Calculated properties

formula  symmetry  method  net moment per formula unit [μB]
K2ZnSnSe4  I-42m, tetragonal  r2SCAN+rVV10  0.00